formula & symmetry & system & theory & remark & result \\
\hline
AgNiPt2 & No. 123 & - & r2SCAN & - & magnetisation 0.32 T; spin polarisation at Fermi level -46 % \\
N3PZr & No. 15 & - & HSE06 & - & calculated band gap 3.17 eV \\
C4H14CaN2O7 & No. 2 & - & r2SCAN + SOC & - & valence spin splitting 0.00 meV; valence spin splitting coefficient α 0.00 eV Å; conduction spin splitting 0.00 meV; conduction spin splitting coefficient α 0.00 eV Å \\
Ni2AuGa & P4/mmm & - & r2SCAN & - & plasma frequency 2.49 eV; rms Fermi velocity 3.23 ×10⁵ m/s; resistivity times mean free path 29.4 ×10⁻¹⁶ Ω m²; lowest plasma frequency 2.29 eV; highest plasma frequency 2.83 eV; resistivity times mean free path along best axis 24.7 ×10⁻¹⁶ Ω m² \\
CoNb2Pt5 & No. 38 & - & r2SCAN & - & magnetic moment 0.00 μB per atom \\
CaFe2O4-type Al2MgO4 & - & holes & r2SCAN + SOC & - & Seebeck coefficient at 300 K (doping 1e+18 per cm³) 761 μV/K; Seebeck coefficient at 300 K (doping 1e+19 per cm³) 563 μV/K; Seebeck coefficient at 300 K (doping 1e+20 per cm³) 366 μV/K; Seebeck coefficient at 300 K (doping 1e+21 per cm³) 176 μV/K \\
ScRu3C & Pm-3m & - & r2SCAN & - & bulk modulus 253 GPa \\
Be2S3Zn & No. 9 & - & r2SCAN & - & volume 16.0 Å³ per atom \\
Ca3MgO4 & No. 65 & F at the O position, site 4i at 0 0.26 0, in the growth that favours it most & r2SCAN with HSE06 band edges & further charges may be stable & formation energy with Fermi level at valence band top (charge +1) -3.67 eV; formation energy with Fermi level at valence band top (charge -1) 7.98 eV \\
Pt2Si2Yb & No. 139 & - & PBEsol & - & lowest optical phonon at the zone centre (negative if imaginary) 77.92 cm⁻¹ \\
PtRh2V & No. 123 & - & r2SCAN & - & resistivity times mean free path, ρλ (along c) 8.966 10⁻¹⁶ Ω m² \\
Pb3Rb2Te5 & No. 12 & - & PBEsol & - & volume 39.0 Å³ per atom \\